Computed values

monoclinic AuCl3 (space group P2_1/c) ((001) in-plane biaxial strain of +3%) was studied in r2SCAN+D3(BJ), where its electron effective mass equals 2.09 mₑ.